Q: What does r2SCAN+rVV10 give for a cesium hydride (100) (Fm-3m)/barium stannate (110) (Pm-3m) junction, fit 2?
A: The work of separation per unit area is 0.841 J/m^2, the shortest film–substrate distance is 1.83 Å and the dipole-induced potential shift at the interface is -1.72 eV.